| Formula | Symmetry | Method | Result |
|---|---|---|---|
| monoclinic Na2MnTiS4 | P2/m | r²SCAN | magnetization M 0.62 μB/atom |
| tetragonal yttrium dicarbide | I4/mmm | r²SCAN | occupation n_4d per Y atom 1.8; occupied Y 4d band centre relative to EF -4.38 eV; occupation n_2p per C atom 3.1; occupied C 2p band centre relative to EF -5.14 eV |
| monoclinic CaCoF5 | Cm | r2SCAN+U | energy separation to the next valence band of the same spin 0.06 eV |
| trigonal HfMn3 | P3m1 | r²SCAN | bulk modulus B 83 GPa |